Simulation summary

crystal	space group	method	remark	total magnetic moment [μB per formula unit]
Ga2ZnMn5	I4/mmm, no. 139	r²SCAN	other calculations of this phase find no net moment	17.15
Mg4SiS6	Cc, no. 9	r²SCAN	-	0.00
MgIrH3	Cmcm	PBEsol	-	0.00
V9Na2O19	C2/m, no. 12	PBE+U	another spin order may be lower	9.0
ZnGa2SnN4	Pc	r²SCAN	-	0.00
Fe2AsP	Pmc2_1, no. 26	r²SCAN	-	0.00
CrBr3	R-3, no. 148	PBE+U	-	3.0
AlFeNa2O4	P2/m, no. 10	r2SCAN+U	-	0.00
Au2Hf	I4/mmm, no. 139	r²SCAN	-	0.17
SnAlSbO6	P312, no. 149	r²SCAN	-	0.00
GaPbMn6C2	P4/mmm, no. 123	PBEsol	another spin order may be lower	8.81
LiFeAl10O17	R3m	PBE+U	another spin order may be lower	4.99
Ga3V3Ti2	I4/m, no. 87	r²SCAN	-	0.00
Ca3AsCl3	I4_132, no. 214	r²SCAN	-	0.00
InMn2Ge	P4/mmm, no. 123	PBEsol	another spin order may be lower	3.76
SiP2	P-42_1m, no. 113	HSE06	-	0.00
NiMnCl4	Cmmm, no. 65	PBE	another spin order may be lower	3.0
Au5Mo	Cmmm, no. 65	r²SCAN	not the ground state	3.10
alpha-AlCe3	-	HSE06	-	4.21
Gd2S2Te	P-3m1	CAM-B3LYP	other calculations of this phase find no net moment	14.0
Ga4Tl2O9	P3c1, no. 158	r²SCAN	-	0.00
Sc5Li3S8	R-3m, no. 166	r²SCAN	-	0.00
L12 Ni3Pt	Pm-3m	r²SCAN	-	2.71
hexagonal MnPtGa	P63/mmc	r²SCAN	-	4.07